Simulation summary

Crystal; Space group; Method; E_form [eV per atom]
monoclinic ordered YAgTe1.5S0.5; Cm, no. 8; r2SCAN+rVV10; -1.19
cubic Ir13Fe3; Im-3m, no. 229; r2SCAN meta-GGA; -0.07